{"formula": "In3P2Sb", "sg": "P31m, #157", "xc": "DFT-PBEsol", "unit cell volume [Å³]": 338.3, "number of atoms in the cell": 12, "volume per atom [Å³]": 28.20}